Calculated properties

rigid-ion Morse (force field) predicts that SnSi$_2$O$_6$ (space group C222) has a volume of the conventional unit cell of 302.5 Å³, a number of formula units Z of 2 and a volume per atom of 16.80 Å³.
DFT-r2SCAN gives MoCrGa (space group I4mm) a volume of the conventional unit cell of 85.44 Å³ and a number of formula units Z of 2.
DFT-r2SCAN gives Mn$_5$Ni$_2$GaSn (space group P3m1) a volume of the conventional unit cell of 126.5 Å³ and a number of formula units Z of 1.
DFT-PBEsol gives FeIrCo$_{12}$ (space group R-3) a volume of the conventional unit cell (hexagonal axes, Z = 3) of 452.0 Å³.
r2SCAN+rVV10 gives CsNbO$_3$ (space group P4mm) a volume of the conventional unit cell of 88.50 Å³ and a number of formula units Z of 1.
DFT-PBEsol gives Ta$_3$Cu$_4$ (space group I4/mmm) a volume of the conventional unit cell of 197.2 Å³, a number of atoms in the cell of 14 and a volume per atom of 14.08 Å³.
DFT-PBE gives 2H-SiC (space group P6$_3$mc) a volume of the conventional unit cell of 42.00 Å³ and a number of formula units Z of 2.
DFT-HSE06 predicts that NaSr$_2$LaTe$_4$ (space group P2/m) has a volume of the conventional unit cell of 287.2 Å³ and a number of formula units Z of 1.
rev-vdW-DF2 predicts that VW$_3$S$_3$Se$_5$ (space group P3m1) has a volume of the conventional unit cell of 233.0 Å³, a number of atoms in the cell of 12 and a volume per atom of 19.41 Å³.
DFT-r2SCAN gives Ca$_3$Ti$_2$O$_7$ (space group Pnma) a volume of the conventional unit cell of 571.2 Å³ and a number of atoms in the cell of 48.
r2SCAN+U+rVV10 predicts that Cs$_2$CuMnCl$_6$ (space group C2/m) has a volume of the conventional unit cell of 542.0 Å³ and a number of atoms in the cell of 20.
revPBE+D3 gives TiS$_3$ (space group P2$_1$/m) a volume of the conventional unit cell (Z = 2) of 136.6 Å³.
DFT-r2SCAN gives Ti2Fe3Si (space group P63/mmc) a volume of the conventional unit cell (12 atoms) of 154.8 Å³.
DFT-r2SCAN predicts that Ca$_5$Ir$_3$O$_{12}$ (space group P-62m) has a volume of the conventional unit cell of 244.8 Å³ and a number of formula units Z of 1.
r2SCAN+rVV10 gives PtAu$_2$In$_2$ (space group P-3m1) a volume of the conventional unit cell (5 atoms) of 103.2 Å³.
DFT-HSE06 predicts that Al$_4$SiC$_4$ (space group P6$_3$mc) has a volume of the conventional unit cell (Z = 2) of 200.7 Å³ and a volume per atom of 11.15 Å³.